## cubic Mg₃Ta₂Al₁₈ [Fd3̄m, no. 227], (110) surface plane, Mg₂TaAl₄ termination above 3 Al and, on the other side, 3 Al termination above 2 Al
r²SCAN results
mean surface energy γ: 1.36 J/m2
mean direction-averaged surface stress (tensile positive): 1.2 N/m

## monoclinic MnNb₂S₆ [C2/m, no. 12]
r2SCAN+rVV10 results
rigidity modulus: 29.3 GPa
Young's modulus: 72.3 GPa
Poisson coefficient: 0.23
density ρ: 4.11 g/cm³
bulk modulus: 32.9 GPa
A^U: 4.6

## tetragonal ordered BaIn₁.₅Al₂.₅ [P4̄m2, no. 115]
r²SCAN results
absorption cross section per unit volume of a small sphere in water from 400 to 700 nm: 11 μm²/μm³
absorption cross section per unit volume of a small sphere in water from 700 to 1350 nm: 4.3 μm²/μm³

## triclinic Mn₅SiO₁₂ [P1̄, no. 2]
r2SCAN+U results
density ρ: 5.08 g/cm³
decomposition energy (negative if stable): 29 meV atom⁻¹

## Au3Zn2 [C2/m]
r²SCAN results
mean atomic volume: 16.0 A^3/atom

## P4̄m2 AlInP₂(001) [zincblende (100)]/P2₁/m HfSe₃(001) stack
r2SCAN+rVV10 with HSE06 band edges results
valence band lineup (AlInP₂ measured from HfSe₃): 0.13 eV
conduction band lineup (AlInP₂ measured from HfSe₃): 1.49 eV

## α-ZnP₂ [P4₃2₁2, no. 96], C atom occupying a P lattice site, 8b (0.01, 0.02, 0.37)
r2SCAN with HSE06 band edges results
no. of unpaired e⁻ (charge 0): 1
no. of unpaired e⁻ (charge -1): 0.00

## rhombohedral Sr₂RhIr₃ [R3̄m, no. 166]
r²SCAN results
ΔE_f: -0.32 eV per atom

## rhombohedral Ta₂Fe₃Ni [R3̄m, no. 166]
r²SCAN results
mean atomic volume: 13.0 A^3/atom

## orthorhombic Ca₃In₂As₄ [Pnnm, no. 58], vacant Ca site, Wyckoff position 4g (0.28, 0.2, 0), chemical potential limit giving the lowest defect formation energy
r2SCAN+rVV10 with HSE06 band edges results
ΔH_f (E_F = E_VBM + E_g/2): 0.98 eV

## rhombohedral Cs₂Cu₃IrF₁₂ [R3̄m, no. 166]
r2SCAN+U results
saturation magnetisation μ_0M_s: 0.080 T

## D019 Ti₃Sn [P6₃/mmc, no. 194]
SevenNet-l3i5 (machine-learned potential) results
mean atomic volume: 18.0 A^3/atom